Y3IrAl3GeSi (P-6) | r2SCAN | volume-specific absorption cross-section σ_abs/V of a small sphere in H₂O (400–700 nm) 9.5 μm²/μm³ | volume-specific absorption cross-section σ_abs/V of a small sphere in H₂O (700–1350 nm) 3.0 μm²/μm³
La3Au3Bi4 (I-43d) | r2SCAN and r2SCAN+rVV10 | total (electronic + ionic) dielectric constant 33.8
SrRhIrSn2 (P4/nmm) | r2SCAN | worst-axis resistivity scaling figure of merit ρ0 × λ 51.1 ×10⁻¹⁶ Ω m²
Ba2InGaO5 (Imma), substitutional N impurity at the O site (NO) | r2SCAN+rVV10, against HSE06's band edges | min(ET − EV, EC − ET) for the deepest defect level 1.26 eV | defect acceptor level above the valence band edge 1.26 eV | classical capture barrier height in the configuration coordinate diagram 0.22 eV | acceptor-related emission peak energy 0.86 eV
Pnma SnS(100) on F-43m BN(111)B | r2SCAN+rVV10 with HSE06 band edges | barrier height for holes going from SnS to BN 0.50 eV | barrier height for electrons going from BN to SnS -4.06 eV
beta-Nb2C(11-21) slab | r2SCAN | surface energy per unit area 2.70 J/m²
PbGeTe4 (I422), -0.5% biaxial strain in the (001) plane | MACE-MPA-0 (machine-learned potential) | average volume per atom 31.1 Å³/atom
POF (P21) | r2SCAN+rVV10 and r2SCAN (remark: signs depend on the cell's orientation) | piezoelectric stress coefficient e34 -0.05 C/m² | piezoelectric stress coefficient e36 0.15 C/m²
CsRbCdPb (P21/m) | r2SCAN | energy separation ΔE to the next valence band 0.18 eV
GaAlNSb (Pmn21) | rev-vdW-DF2 | calculated bandgap energy 0.00 eV
CsTlHfBr6 (P-31c) | r2SCAN+rVV10 | Hf–Br nearest-neighbor distance 2.61 Å | Tl–Br nearest-neighbor distance 3.30 Å | Cs–Br nearest-neighbor distance 3.52 Å
CdGeP2 chalcopyrite, +1% biaxial strain in the (001) plane | r2SCAN | lowest Γ-point phonon frequency excluding acoustic modes (imaginary reported as negative) 65.13 cm-1
Rb2Se2 (P-62m), electrons | r2SCAN + spin-orbit coupling (remark: The undoped crystal's own electrons and holes change the coefficient by 10 μV/K or more up to 10¹⁸ per cm³ at 900 K, and the second set's often at heavier doping and lower temperature too. Those values hang on the gap, and on giving electrons and holes the same relaxation time. r2SCAN usually makes a gap too narrow. HSE06 gives these bands a gap of 1.74 eV) | maximum power factor per unit relaxation time (PF/τ) at 300 K 21 ×10¹⁰ W/(m K² s) | maximum power factor per unit relaxation time (PF/τ) at 600 K 53 ×10¹⁰ W/(m K² s) | maximum power factor per unit relaxation time (PF/τ) at 900 K 83 ×10¹⁰ W/(m K² s)
La6Mg23As (Fm-3m) | r2SCAN | root mean square electron velocity on the Fermi surface 0.24 ×10⁶ m/s | electronic density of states N(EF) for both spin directions 0.80 per eV per atom | electron–phonon coupling constant λ 0.44 | electron–phonon transport coupling constant λtr 0.44 | phonon energy at 50% of the integrated transport EPC strength λtr 12 meV | phonon energy at 50% accumulation of the 77 K electrical resistivity 9.6 meV
KAuBr2Cl2 (C2/c) | r2SCAN+rVV10 | E_f -1.01 eV/atom
Si2(CN2)N2 (Aea2), Ga on C's site, in equilibrium with the phases into which the crystal would decompose | r2SCAN with HSE06 band edges (remark: further charges may be stable) | formation energy for EF in the middle of the band gap 3.92 eV